Simulation summary

Within r2SCAN, ordered Hf0.5Zr0.5Mn2 (R3m, No. 160) is found to have a shear elastic modulus of 86.1 GPa, a modulus of elasticity of 184 GPa, a Poisson's ratio of 0.07, a theoretical density of 8.41 g cm⁻³, a bulk modulus B of 70.8 GPa and a universal anisotropy index A^U of 0.09.

Within r²SCAN+rVV10, C16H12CuN4O4 (C2/c, No. 15) is found to have an average Bader volume of Cu of 9.4 Å³, an average Bader volume of C of 9.6 Å³, an average Bader volume of O of 15.6 Å³, an average Bader volume of N of 13.4 Å³ and an average Bader volume of H of 5.9 Å³.